DFT results

With r2SCAN, harmonic, we obtain for Ti33Ge2Si13 in I422 a first phonon band gap edge ratio from r2SCAN (upper/lower, 1 when there is no gap) of 1, a zero-point energy (r2SCAN) of 47.1 meV atom⁻¹ and a vib. entropy (298 K, r2SCAN) of 1114 J/(mol K). With r2SCAN, harmonic, we obtain for Li2NiSi in F-43m a first phonon band gap edge ratio from r2SCAN (upper/lower, 1 when there is no gap) of 1.1, a zero-point energy (r2SCAN) of 57.7 meV atom⁻¹, a vib. entropy (298 K, r2SCAN) of 82.0 J/(mol K) and a harmonic ρc_v(298 K) from r2SCAN of 2.97 MJ/(m³·K). Calculations on LaTiSbO6 in P312 with r2SCAN, harmonic yield a first phonon band gap edge ratio from r2SCAN (upper/lower, 1 when there is no gap) of 1.03, a zero-point energy (r2SCAN) of 67.4 meV atom⁻¹ and a vib. entropy (298 K, r2SCAN) of 177.3 J/(mol K). Calculations on Ba3Ga2Ge4 in P31m with r2SCAN, harmonic yield a first phonon band gap edge ratio from r2SCAN (upper/lower, 1 when there is no gap) of 1, a zero-point energy (r2SCAN) of 21.9 meV atom⁻¹ and a vib. entropy (298 K, r2SCAN) of 379.8 J/(mol K). Calculations on Hf10CuGa2Sb5 in Cm (element: Sb) with r2SCAN+rVV10, harmonic yield a first phonon band gap edge ratio from r2SCAN (upper/lower, 1 when there is no gap) of 1.05, a zero-point energy (r2SCAN) of 25.3 meV atom⁻¹, a vib. entropy (298 K, r2SCAN) of 679 J/(mol K), a centroid of the Sb-projected phonon DOS calculated with r2SCAN of 148 cm^-1, a Sb-sublattice mean force constant at the r2SCAN level of 170 N/m and a one-dimensional root-mean-square displacement of antimony at 0 K from r2SCAN of 0.0328 Å. With r2SCAN, harmonic, we obtain for Co3Be2B in Cmcm a first phonon band gap edge ratio from r2SCAN (upper/lower, 1 when there is no gap) of 1.37, a zero-point energy (r2SCAN) of 68.9 meV atom⁻¹, a vib. entropy (298 K, r2SCAN) of 105.0 J/(mol K) and a harmonic ρc_v(298 K) from r2SCAN of 3.681 MJ/(m³·K). With r2SCAN, harmonic, we obtain for Sc4As3Se in Cmmm a first phonon band gap edge ratio from r2SCAN (upper/lower, 1 when there is no gap) of 1, a zero-point energy (r2SCAN) of 34.0 meV atom⁻¹ and a vib. entropy (298 K, r2SCAN) of 241.6 J/(mol K). Calculations on Ca3GeN in Pm-3m with r2SCAN, harmonic yield a first phonon band gap edge ratio from r2SCAN (upper/lower, 1 when there is no gap) of 1, a zero-point energy (r2SCAN) of 36.7 meV atom⁻¹ and a vib. entropy (298 K, r2SCAN) of 157.0 J/(mol K). Calculations on La3YO6 in R-3 with r2SCAN, harmonic yield a first phonon band gap edge ratio from r2SCAN (upper/lower, 1 when there is no gap) of 1.09, a zero-point energy (r2SCAN) of 49.9 meV atom⁻¹ and a vib. entropy (298 K, r2SCAN) of 243 J/(mol K). Calculations on Zr3AgN in Cmcm with r2SCAN, harmonic yield a first phonon band gap edge ratio from r2SCAN (upper/lower, 1 when there is no gap) of 1.77, a zero-point energy (r2SCAN) of 40.5 meV atom⁻¹ and a vib. entropy (298 K, r2SCAN) of 147.5 J/(mol K). Calculations on CsInSi7Te12 in P1 with r2SCAN, harmonic yield a first phonon band gap edge ratio from r2SCAN (upper/lower, 1 when there is no gap) of 1.14, a zero-point energy (r2SCAN) of 31.5 meV atom⁻¹ and a vib. entropy (298 K, r2SCAN) of 886 J/(mol K). With r2SCAN+rVV10, harmonic, we obtain for Cs2HfS3 in Cmcm a first phonon band gap edge ratio from r2SCAN (upper/lower, 1 when there is no gap) of 1.15, a zero-point energy (r2SCAN) of 27.9 meV atom⁻¹ and a vib. entropy (298 K, r2SCAN) of 249.6 J/(mol K). With r2SCAN, harmonic, we obtain for Zr2BN in Cmcm a first phonon band gap edge ratio from r2SCAN (upper/lower, 1 when there is no gap) of 1.54, a zero-point energy (r2SCAN) of 66.2 meV atom⁻¹ and a vib. entropy (298 K, r2SCAN) of 73.2 J/(mol K). Calculations on CaNiO2 in R-3m with harmonic phonons (r2SCAN, with PBEsol+U's Born charges) yield a first phonon band gap edge ratio from r2SCAN (upper/lower, 1 when there is no gap) of 1, a zero-point energy (r2SCAN) of 58.5 meV atom⁻¹, a vib. entropy (298 K, r2SCAN) of 76.8 J/(mol K), a r2SCAN harmonic phonon heat capacity at 298 K of 81.6 J/(mol K) and a harmonic ρc_v(298 K) from r2SCAN of 3.06 MJ/(m³·K). Calculations on ordered Hf0.5Zr0.5N in R-3m with r2SCAN, harmonic yield a first phonon band gap edge ratio from r2SCAN (upper/lower, 1 when there is no gap) of 2.09, a zero-point energy (r2SCAN) of 59.9 meV atom⁻¹ and a vib. entropy (298 K, r2SCAN) of 42.6 J/(mol K). Calculations on ScGe6Te2 in R-3m with r2SCAN+rVV10, harmonic yield a first phonon band gap edge ratio from r2SCAN (upper/lower, 1 when there is no gap) of 1, a zero-point energy (r2SCAN) of 31.5 meV atom⁻¹ and a vib. entropy (298 K, r2SCAN) of 312.3 J/(mol K).